First-principles data

PbCPH6Br3 (Pm, No. 6) by r²SCAN+rVV10 -> field gradient Vzz (Pb) -4.41 ×10²¹ V/m², field gradient's asymmetry (Pb) 0.68, field gradient Vzz (C) 1.77 ×10²¹ V/m², field gradient's asymmetry (C) 0.12, field gradient Vzz (P) 0.67 ×10²¹ V/m², field gradient's asymmetry (P) 0.01
P2Sr2Zn (Cmc21, No. 36) by r²SCAN and r²SCAN+rVV10 -> largest Pockels coefficient 0.88 pm/V, largest n3r 21.5 pm/V, largest n3r over the permittivity along the field 1.19 pm/V
Hf2N3Na (P-3m1, No. 164), biaxial ε∥ = -0.5%, (0001) plane by PET-MAD-S 1.6 (machine-learned potential) -> lowest optical phonon at the zone centre (negative if imaginary) 70.75 cm⁻¹
cubic RuAl (110) on a cubic MgAl2O4 (110) substrate by r²SCAN+rVV10 -> shortest distance across 1.86 Å, interface dipole 0.827 eV
triclinic WO3 (P-1), (100) surface, ending in half a plane of O over O and W by r2SCAN -> empty surface states below conduction bottom 0.28 eV, tensile surface stress averaged over directions 3.5 N/m
(01-13) CsI2Rb2 surface (P-3m1, No. 164) by r²SCAN+rVV10 -> work function 1.9 eV
pyrargyrite (Ag3S3Sb) by r²SCAN+rVV10 shifted to the HSE06 gap -> theoretical onset above band gap 0.94 eV, onset of direct absorption at 10 per μm 2.66 eV, direct absorption at 589 nm 0.00 per μm, efficiency of an ideal solar cell 0.5 μm thick by direct absorption 9.2 %
S3W2 (P21/m, No. 11) by GFN1-xTB (tight binding) -> volume 17 Å³/atom
Pt6Si5 (P21/m) by r2SCAN -> plasma frequency 3.06 eV, rms Fermi velocity 6.81 ×10⁵ m/s, resistivity times mean free path 37.1 ×10⁻¹⁶ Ω m², lowest plasma frequency 1.67 eV, highest plasma frequency 4.34 eV, resistivity times mean free path along best axis 19.4 ×10⁻¹⁶ Ω m²
zinc-blende OZn, uniaxial [110] strain of -2.4%, laterally clamped by DD-RSH-CAM -> theoretical smallest direct gap 3.808 eV [measured: unstrained OZn (zinc blende, F-43m): band gap = 3.27 eV]
C4Ta2WZr (R3m, No. 160) by HSE06 (remark: doubtful: it includes the strain energy of another functional's geometry) -> formation energy -0.6 eV/atom
Cs2F6Zr (P-3m1, No. 164) by r2SCAN -> mean phonon frequency (Cs) 61 cm-1, mean phonon frequency (Zr) 232 cm-1, mean phonon frequency (F) 248 cm-1
KCu2F5 (C2/c) by r2SCAN -> energy above hull 33 meV/atom, cohesive energy 3.78 eV/atom, density 3.88 g/cm³
Ba3F10Th (Cmcm, No. 63) by r2SCAN -> field gradient Vzz (Th) 37.3 ×10²¹ V/m², field gradient's asymmetry (Th) 0.77, quadrupole coupling size (Th) 2808 MHz, highest NQR line (Th) 771 MHz
CuGaMgPd (F-43m, No. 216) by r2SCAN -> volume 14 Å³/atom
AgAsSb2Si2 (Cc, No. 9) by PET-OMat-S (machine-learned potential) -> formation energy 0.2 eV/atom